Calculated properties

Calculations on La2SrSe4 (space group Fd-3m, cubic) with r²SCAN+rVV10 yield a distance to the convex hull of 153 meV per atom, a cohesion energy of 5.26 eV/atom and a D_calc of 4.53 g cm⁻³. Calculations on UCa2Tl2Se6 (space group C2/m, monoclinic) with r²SCAN+rVV10 yield a distance to the convex hull of 76 meV per atom, a cohesion energy of 4.21 eV/atom, a D_calc of 5.95 g cm⁻³ and a spin-orbit-corrected formation energy per atom of -1.351 eV/atom. Calculations on Fe2K4Cs2O5 (space group C2/m, monoclinic) with r²SCAN+U yield a distance to the convex hull of 0.0 meV per atom and a D_calc of 3.70 g cm⁻³. Calculations on gadolinium tungstate (space group Pbcn, orthorhombic) with DFT (r2SCAN) yield a distance to the convex hull of 32 meV per atom, a cohesion energy of 6.69 eV/atom, a D_calc of 4.73 g cm⁻³ and a spin-orbit-corrected formation energy per atom of -2.795 eV/atom. In the lab, Gd2W3O12 (C2/c) shows a density of 7470 kg/m³ and a formation enthalpy of -4607 kJ/mol, or -2.809 eV/atom (298 K). Calculations on NaBa4Pu3O12 (space group C2/m) with r²SCAN+U yield a distance to the convex hull of 0.0 meV per atom and a D_calc of 7.54 g cm⁻³. Calculations on α-molybdenum(VI) oxide with r²SCAN+rVV10 yield a distance to the convex hull of 24 meV per atom, a cohesion energy of 5.71 eV/atom and a D_calc of 4.83 g cm⁻³. Experiment gives MoO3 (Pnma) a cohesive energy of 5.5367 eV per atom (rhombic, 0 K) and a density of 4.7 g/cm³ (298 K). Calculations on Al2Rb3P3 (space group P2_1/m, monoclinic) with r²SCAN+rVV10 yield a distance to the convex hull of 0.0 meV per atom, a cohesion energy of 3.30 eV/atom and a D_calc of 3.11 g cm⁻³. With r²SCAN+rVV10, we obtain for Cu5LiI6 (space group P3m1, trigonal) a distance to the convex hull of 31 meV per atom, a cohesion energy of 2.94 eV/atom, a D_calc of 5.61 g cm⁻³ and a spin-orbit-corrected formation energy per atom of -0.343 eV/atom. Calculations on Na2Mn2(C2O4)(SO3)2·2H2O (space group C2/c, monoclinic) with r²SCAN+U+rVV10 yield a distance to the convex hull of 94 meV per atom and a D_calc of 2.65 g cm⁻³. Calculations on TiAlLa3Se7 (space group P6_3, hexagonal) with r²SCAN+rVV10 yield a distance to the convex hull of 0.0 meV per atom, a cohesion energy of 5.29 eV/atom and a D_calc of 5.63 g cm⁻³. With DFT (r2SCAN), we obtain for RuAc2LiO6 (space group P2_1/c, monoclinic) a distance to the convex hull of 0.0 meV per atom, a cohesion energy of 5.92 eV/atom, a D_calc of 8.65 g cm⁻³ and a spin-orbit-corrected formation energy per atom of -2.715 eV/atom. Calculations on BeSnN2 (space group Pna21) with DFT (r2SCAN) yield a distance to the convex hull of 57 meV per atom, a cohesion energy of 4.62 eV/atom, a D_calc of 5.91 g cm⁻³ and a spin-orbit-corrected formation energy per atom of -0.453 eV/atom. Calculations on C8H8N2O2 (space group P-1, triclinic) with r²SCAN+rVV10 yield a distance to the convex hull of 374 meV per atom, a cohesion energy of 4.85 eV/atom and a D_calc of 1.58 g cm⁻³. With DFT (r2SCAN), we obtain for NiY6Si2S14 (space group P3, trigonal) a distance to the convex hull of 0.0 meV per atom, a cohesion energy of 5.31 eV/atom and a D_calc of 3.85 g cm⁻³. Calculations on In2YNa3O6 (space group C2/m, monoclinic) with DFT (r2SCAN) yield a distance to the convex hull of 24 meV per atom, a cohesion energy of 4.68 eV/atom and a D_calc of 5.21 g cm⁻³. With r²SCAN+rVV10, we obtain for SnBi2BaS6 (space group R3, rhombohedral) a distance to the convex hull of 112 meV per atom, a cohesion energy of 3.73 eV/atom, a D_calc of 5.28 g cm⁻³ and a spin-orbit-corrected formation energy per atom of -0.734 eV/atom. Calculations on C9H8MgN2O6 (space group Cc, monoclinic) with r²SCAN+rVV10 yield a distance to the convex hull of 147 meV per atom, a cohesion energy of 5.21 eV/atom and a D_calc of 1.79 g cm⁻³. With r²SCAN+rVV10, we obtain for C32H26O2 (space group P-1, triclinic) a distance to the convex hull of 188 meV per atom, a cohesion energy of 5.26 eV/atom and a D_calc of 1.32 g cm⁻³. Calculations on Hf2Se3S (space group P-3m1) with r²SCAN+rVV10 yield a distance to the convex hull of 3 meV per atom, a cohesion energy of 5.70 eV/atom, a D_calc of 7.05 g cm⁻³ and a spin-orbit-corrected formation energy per atom of -1.605 eV/atom. Calculations on lithium ytterbium tetraphosphate (space group C2/c, monoclinic) with DFT (r2SCAN) (remark: One compound that might be among its lowest competing phases, YbP3O9 (space group R-3, with 104 atoms in its primitive cell), went uncalculated, so the energy above the hull may be too low) yield a distance to the convex hull of 0.0 meV per atom. With r²SCAN+rVV10, we obtain for SnBSe3 (space group P1) a distance to the convex hull of 121 meV per atom, a cohesion energy of 3.81 eV/atom, a D_calc of 4.93 g cm⁻³ and a spin-orbit-corrected formation energy per atom of -0.235 eV/atom. Calculations on Pu2Cl3F2 (space group C2/m, monoclinic) with DFT (r2SCAN) yield a distance to the convex hull of 40 meV per atom, a cohesion energy of 4.78 eV/atom, a D_calc of 6.41 g cm⁻³ and a spin-orbit-corrected formation energy per atom of -2.981 eV/atom. With DFT (r2SCAN), we obtain for RbP2IO8 (space group C2/m, monoclinic) a distance to the convex hull of 32 meV per atom, a cohesion energy of 4.30 eV/atom, a D_calc of 3.56 g cm⁻³ and a spin-orbit-corrected formation energy per atom of -1.668 eV/atom. With r²SCAN+rVV10, we obtain for La6PdCl11 (space group C2/m) a distance to the convex hull of 5 meV per atom, a cohesion energy of 4.90 eV/atom and a D_calc of 4.41 g cm⁻³. Calculations on RuAlAcO6 (space group P-31c, trigonal) with DFT (r2SCAN) yield a distance to the convex hull of 26 meV per atom, a cohesion energy of 5.79 eV/atom, a D_calc of 6.31 g cm⁻³ and a spin-orbit-corrected formation energy per atom of -2.401 eV/atom. With r²SCAN+rVV10, we obtain for GaHg2KBr4 (space group Fddd, orthorhombic) a distance to the convex hull of 152 meV per atom, a cohesion energy of 2.28 eV/atom, a D_calc of 4.61 g cm⁻³ and a spin-orbit-corrected formation energy per atom of -0.836 eV/atom. With DFT (r2SCAN), we obtain for AuPbAsO4 (space group P2/c, monoclinic) a distance to the convex hull of 15 meV per atom, a cohesion energy of 4.06 eV/atom, a D_calc of 7.48 g cm⁻³ and a spin-orbit-corrected formation energy per atom of -1.077 eV/atom. With DFT (r2SCAN), we obtain for CuF2 (space group Pbcn) a distance to the convex hull of 7 meV per atom, a cohesion energy of 3.71 eV/atom and a D_calc of 4.95 g cm⁻³. In the lab, CuF2 (P21/c) shows a cohesive energy of 3.55 eV per atom (heats of formation) and a density of 4.85 g/cm³. With DFT (r2SCAN), we obtain for YbThSi2O7 (space group C2) a distance to the convex hull of 49 meV per atom, a cohesion energy of 6.77 eV/atom, a D_calc of 6.24 g cm⁻³ and a spin-orbit-corrected formation energy per atom of -3.383 eV/atom. With r²SCAN+U, we obtain for Mn2SrF6 (space group P-31m, trigonal) a distance to the convex hull of 37 meV per atom and a D_calc of 3.76 g cm⁻³. Calculations on Cd2PCl (space group I-42d) with r²SCAN+rVV10 yield a distance to the convex hull of 61 meV per atom, a cohesion energy of 2.45 eV/atom and a D_calc of 4.43 g cm⁻³. Calculations on MnK2I4 (space group P2_1/m, monoclinic) with r²SCAN+U+rVV10 yield a distance to the convex hull of 17 meV per atom, a D_calc of 3.70 g cm⁻³ and a spin-orbit-corrected formation energy per atom of -1.299 eV/atom.